First-principles data

| Compound | Symmetry | Functional | Result |
|---|---|---|---|
| orthorhombic TbCu(SO₄)(OH)₃ | Pnma, #62 | DFT (r2SCAN) | 1D u_rms(Tb) at 298 K 0.074 Å; 1D u_rms(Cu) at 298 K 0.097 Å; 1D u_rms(H) at 298 K 0.160 Å; 1D u_rms(S) at 298 K 0.083 Å; 1D u_rms(O) at 298 K 0.118 Å |
| tetragonal BaCuAsS₄ | I4̄, #82 | r2SCAN+rVV10 | 1D u_rms(Ba) at 298 K 0.133 Å; 1D u_rms(Cu) at 298 K 0.138 Å; 1D u_rms(As) at 298 K 0.116 Å; 1D u_rms(S) at 298 K 0.148 Å |
| orthorhombic BaSn | Cmcm, #63 | DFT (r2SCAN) | 1D u_rms(Ba) at 298 K 0.115 Å; 1D u_rms(Sn) at 298 K 0.113 Å |
| hexagonal CaO | P6₃/mmc, #194 | DFT (r2SCAN) | 1D u_rms(Ca) at 298 K 0.080 Å; 1D u_rms(O) at 298 K 0.087 Å |
| monoclinic Zn₂GeSiN₄ | P2₁, #4 | DFT (r2SCAN) | 1D u_rms(Zn) at 298 K 0.068 Å; 1D u_rms(Ge) at 298 K 0.053 Å; 1D u_rms(Si) at 298 K 0.052 Å; 1D u_rms(N) at 298 K 0.062 Å |
| triclinic SrCaFe(PO₄)₂ | P1̄, #2 | r2SCAN+U | 1D u_rms(Sr) at 298 K 0.095 Å; 1D u_rms(Ca) at 298 K 0.088 Å; 1D u_rms(Fe) at 298 K 0.088 Å; 1D u_rms(P) at 298 K 0.076 Å; 1D u_rms(O) at 298 K 0.100 Å |
| monoclinic Cs₄PaO₂(CO₃)₃ | C2/c, #15 | DFT (r2SCAN) | 1D u_rms(Cs) at 298 K 0.158 Å; 1D u_rms(Pa) at 298 K 0.114 Å; 1D u_rms(C) at 298 K 0.136 Å; 1D u_rms(O) at 298 K 0.166 Å |
| triclinic Na₂Cu₃Ge₄O₁₂ | P1̄, #2 | DFT (r2SCAN) | 1D u_rms(Na) at 298 K 0.121 Å; 1D u_rms(Cu) at 298 K 0.090 Å; 1D u_rms(Ge) at 298 K 0.080 Å; 1D u_rms(O) at 298 K 0.105 Å |
| cubic YCu₆O₈Br | Fm3̄m, #225 | DFT (r2SCAN) | 1D u_rms(Y) at 298 K 0.066 Å; 1D u_rms(Cu) at 298 K 0.072 Å; 1D u_rms(Br) at 298 K 0.143 Å; 1D u_rms(O) at 298 K 0.075 Å |
| Rb3AuGe4 | Pmmn | DFT (r2SCAN) | 1D u_rms(Rb) at 298 K 0.197 Å; 1D u_rms(Au) at 298 K 0.139 Å; 1D u_rms(Ge) at 298 K 0.148 Å |
| K4(CO3)2·3H2O | C2/c | r2SCAN+rVV10 | 1D u_rms(K) at 298 K 0.134 Å; 1D u_rms(H) at 298 K 0.187 Å; 1D u_rms(C) at 298 K 0.112 Å; 1D u_rms(O) at 298 K 0.158 Å |
| trigonal Li₂SrSiO₄ | P3₁21, #152 | DFT (r2SCAN) | 1D u_rms(Li) at 298 K 0.100 Å; 1D u_rms(Sr) at 298 K 0.078 Å; 1D u_rms(Si) at 298 K 0.063 Å; 1D u_rms(O) at 298 K 0.082 Å |